Computed values

At the RPBE level, Al3Na5F14 (P4/mnc, tetragonal) shows a cell volume of 574.6 Å³ and a number of formula units Z of 2. At the r²SCAN level, ZnAu4Mg2Y (R-3m, rhombohedral) shows a cell volume (hexagonal axes) of 452.6 Å³ and a number of atoms in the cell of 24.